DFT results

CN5Ti3W3 (P3m1) by DFT (PBEsol) => formation energy from the elements -0.93 eV per atom
Br4F2IrRb2 (I4/mmm) by r2SCAN+rVV10 => formation energy from the elements -1.51 eV per atom
LaYGa6 (P4/mmm) by DFT (r2SCAN) => formation energy from the elements -0.50 eV per atom
N2Sc3 (P-3m1) by DFT (r2SCAN) => formation energy from the elements -1.75 eV per atom
BBrCd2ClO3Tl (R3) by DFT (PBEsol) => formation energy from the elements -1.43 eV per atom
CuMnO10Te4 (P42/nbc) by r2SCAN+U => formation energy from the elements -1.27 eV per atom
C12H15NO5 (P21) by r2SCAN+rVV10 => formation energy from the elements -0.32 eV per atom
C14H18Cl2N2Pd (P-1) by r2SCAN+rVV10 => formation energy from the elements -0.17 eV per atom
Ta6FeAlGa (P-6) by DFT (PBEsol) => formation energy from the elements -0.19 eV per atom
Al2La5Sn (I4/mcm) by DFT (r2SCAN) => formation energy from the elements -0.51 eV per atom
B6Fe12Nd (R-3m) by DFT (r2SCAN) => formation energy from the elements -0.17 eV per atom
Ag2AlBS4 (I-4) by DFT (r2SCAN) => formation energy from the elements -0.62 eV per atom
Cl2MnO2Pb2 (C2/m) by r2SCAN+U+rVV10 => formation energy from the elements -1.58 eV per atom
AlPRb (P63/mmc) by DFT (r2SCAN) => formation energy from the elements -0.42 eV per atom
Be8Re3W (P3m1) by DFT (r2SCAN) => formation energy from the elements -0.40 eV per atom
Hf3N8Sc3W (R-3m) by DFT (PBEsol) => formation energy from the elements -1.76 eV per atom
FeNbPd4 (Cmmm) by MACE-MPA-0 (machine-learned potential) => formation energy from the elements -0.25 eV per atom
AlCLa2Sr (P4/mmm) by optB86b-vdW => formation energy from the elements -0.08 eV per atom
AgCl6CsFrSc (F-43m) by PBEsol+SOC => formation energy from the elements -1.85 eV per atom
monoclinic double perovskite NbO6Sr2Yb by DFT (PBE) => formation energy from the elements -2.94 eV per atom
InK2NaP2 (Ibam) by DFT (r2SCAN) => formation energy from the elements -0.59 eV per atom
wurtzite cadmium(II) telluride by DFT (r2SCAN) => formation energy from the elements -0.57 eV per atom; vs observed: CdTe (F-43m): formation enthalpy = -92.47 kJ/mol
Na2RbTe4 (C2/c) by r2SCAN+rVV10 => formation energy from the elements -0.73 eV per atom
O16Ti5Tl12 (I-43m) by DFT (r2SCAN) => formation energy from the elements -1.86 eV per atom